Computed values

According to PBEsol+DMFT, Co3Pt2PdNi2 (No. 47) (+1.2% axial strain in the [001] direction) has a maximum long-time d-shell magnetic moment in the paramagnetic phase of 1.560 μ_B, a largest instantaneous d-shell moment m_inst of 1.885 μ_B and a quasiparticle mass enhancement 1/Z of 3.752.

At the PBEsol+DMFT level, Ti2Si (No. 140) shows a maximum long-time d-shell magnetic moment in the paramagnetic phase of 0.068 μ_B, a largest instantaneous d-shell moment m_inst of 1.646 μ_B and a quasiparticle mass enhancement 1/Z of 1.170.

At the PBEsol+DMFT level, NiAs-type TiSe (No. 194) shows a maximum long-time d-shell magnetic moment in the paramagnetic phase of 0.246 μ_B, a largest instantaneous d-shell moment m_inst of 1.667 μ_B and a quasiparticle mass enhancement 1/Z of 1.353.

At the PBEsol+DMFT level, Sn2NbSe2Te4 (No. 156) shows a maximum long-time d-shell magnetic moment in the paramagnetic phase of 0.278 μ_B, a largest instantaneous d-shell moment m_inst of 1.791 μ_B and a quasiparticle mass enhancement 1/Z of 1.128.

According to PBEsol+DMFT, Pt2Ni2CuRu3 (No. 69) (-1% (001) biaxial strain) has a maximum long-time d-shell magnetic moment in the paramagnetic phase of 0.358 μ_B, a largest instantaneous d-shell moment m_inst of 1.598 μ_B and a quasiparticle mass enhancement 1/Z of 1.348.

At the PBEsol+DMFT level, ZnNi5 (No. 65) (uniaxial [100] strain of +3%, laterally clamped) shows a maximum long-time d-shell magnetic moment in the paramagnetic phase of 0.267 μ_B, a largest instantaneous d-shell moment m_inst of 1.017 μ_B and a quasiparticle mass enhancement 1/Z of 2.147.

According to PBEsol+DMFT, Ta5Mn4Co (No. 123) has a maximum long-time d-shell magnetic moment in the paramagnetic phase of 0.789 μ_B, a largest instantaneous d-shell moment m_inst of 1.744 μ_B and a quasiparticle mass enhancement 1/Z of 1.809.

At the PBEsol+DMFT level, HfNi4Zn2Ge (No. 123) shows a maximum long-time d-shell magnetic moment in the paramagnetic phase of 0.052 μ_B, a largest instantaneous d-shell moment m_inst of 0.975 μ_B and a quasiparticle mass enhancement 1/Z of 1.186.